With HSE06, we obtain for Sb2 Sc3 Te1(100) (C2/m) (14.5 Å film) (remark: doubtful: it includes the strain energy of another functional's geometry) a γ$_{surf}$ of 0.5 J m⁻².
With PBEsol, we obtain for Ac1 Cs1 S2(11$\bar{2}$0) (R$\bar{3}$m) (8.9 Å film) a γ$_{surf}$ of 0.6 J m⁻².
With r2SCAN, we obtain for Ga1 Tb1(110) (Cmcm) (Tb termination above Ga) a γ$_{surf}$ of 1.5 J m⁻².
Calculations on a (001) slab of FeVO$_4$ (iron vanadate) (C2/m) with r2SCAN+U yield a γ$_{surf}$ of 0.4 J m⁻².
With r2SCAN, we obtain for B1 Ba1 F1 O3 Zn1(0001) (P$\bar{6}$) a γ$_{surf}$ of 0.7 J m⁻².
With r2SCAN+rVV10, we obtain for Ag1 B1 S2(11$\bar{1}$) (C2/c) (S termination above Ag) a γ$_{surf}$ of 0.5 J m⁻².
With r2SCAN, we obtain for the (100) surface of TlAsO2 (Cc) a γ$_{surf}$ of 0.1 J m⁻².
With r2SCAN, we obtain for Ho1 K3 O8 P2(10$\bar{1}$) (P2$_1$/m) (3 O termination above K) a γ$_{surf}$ of 0.5 J m⁻².
Calculations on Al3 Cu1 La3 Pd2(10$\bar{1}$0) (P$\bar{6}$2m) (18.8 Å film) with r2SCAN yield a γ$_{surf}$ of 1.1 J m⁻².
With r2SCAN, we obtain for B5 Be4 H24 Li1(100) (P$\bar{4}$) a γ$_{surf}$ of 0.1 J m⁻².
Calculations on Co2 Si1 Ti1(110) (Fm$\bar{3}$m) with r2SCAN yield a γ$_{surf}$ of 2.4 J m⁻².
With r2SCAN, we obtain for the (001) surface of BaCu2Ge (Pmmn) a γ$_{surf}$ of 0.7 J m⁻².
With r2SCAN+rVV10, we obtain for half-Heusler VNiSb(110) a γ$_{surf}$ of 1.4 J m⁻².
Calculations on Al4 Ga1 P2 Sb3(010) (Cm) (4.2 Å film) with r2SCAN+rVV10 (remark: doubtful: it includes the strain energy of another functional's geometry) yield a γ$_{surf}$ of 0.7 J m⁻².
With r2SCAN, we obtain for As2 Cd3 Hg1 P3 Sb3(2$\bar{1}$1) (P1) (remark: may be polar) a γ$_{surf}$ of 0.5 J m⁻².
Calculations on Au1 K1 Te2(100) (P4/mbm) (16.1 Å film) with r2SCAN yield a γ$_{surf}$ of 0.2 J m⁻².